{"compound": "Al4 Cu4 La3", "space_group": "I-43m, #217", "method": "DFT-r2SCAN", "unit cell volume [Å³]": 455.6, "number of atoms in the cell": 22}
{"compound": "La2PtO4", "space_group": "I4/mmm", "method": "vdW-DF-cx", "unit cell volume (Z = 2) [Å³]": 208.6, "volume per atom [Å³]": 14.90}
{"compound": "H3 Se2", "space_group": "P1, #1", "method": "r2SCAN+D3(BJ)", "unit cell volume (Z = 2) [Å³]": 164.3}
{"compound": "Ge1 Ni2 Si1", "space_group": "Pmc2_1, #26", "method": "DFT-PBE", "unit cell volume [Å³]": 103.9, "number of atoms in the cell": 8}
{"compound": "Al9 N2 Y3", "space_group": "P-3m1, #164", "method": "DFT-HSE06", "unit cell volume (14 atoms) [Å³]": 258.8, "volume per atom [Å³]": 18.48}
{"compound": "F4 Rh3", "space_group": "P-3, #147", "method": "DFT-r2SCAN", "unit cell volume [Å³]": 762.9, "number of atoms in the cell": 63}
{"compound": "Ba1 Hf1 O6 Sr1 Ti1", "space_group": "Pmmm, #47", "method": "DFT-r2SCAN", "unit cell volume (10 atoms) [Å³]": 132.9, "volume per atom [Å³]": 13.29}
{"compound": "GaSiO3", "space_group": "I41/a", "method": "DFT-r2SCAN", "unit cell volume [Å³]": 2518, "number of atoms in the cell": 160}
{"compound": "C3 Ge1 Si3 Sn1", "space_group": "P3m1, #156", "method": "PET-OMat-S (machine-learned potential)", "unit cell volume (Z = 1) [Å³]": 113.9}
{"compound": "Al3 As3 Bi1 In1", "space_group": "Pm, #6", "method": "DFT-HSE06", "unit cell volume (Z = 1) [Å³]": 210.3, "volume per atom [Å³]": 26.28}
{"compound": "Mo4S4Se3Te", "space_group": "Pm", "method": "GFN1-xTB (tight binding)", "remark": "doubtful: it relaxed to a cell whose proportions differ from the given one's by over 8%", "unit cell volume [Å³]": 226.2, "number of formula units Z": 1, "volume per atom [Å³]": 18.85}
{"compound": "ZnCdS2", "space_group": "P4/mmm", "method": "DFT-PBE", "unit cell volume [Å³]": 76.36, "number of atoms in the cell": 4, "volume per atom [Å³]": 19.09}
{"compound": "Ti2Co", "space_group": "I4/mcm", "method": "DFT-HSE06", "unit cell volume [Å³]": 175.6, "number of formula units Z": 4}
{"compound": "cubic silicon nitride", "method": "DFT-PBE", "unit cell volume [Å³]": 476.4, "number of atoms in the cell": 56}
{"compound": "Ag3 In1 O8 P2", "space_group": "C2/m, #12", "method": "MACE-MPA-0 (machine-learned potential)", "unit cell volume (28 atoms) [Å³]": 376.6}
{"compound": "Ge3 Li2 N4 O1", "space_group": "Cm, #8", "method": "r2SCAN+rVV10", "unit cell volume (Z = 2) [Å³]": 215.4}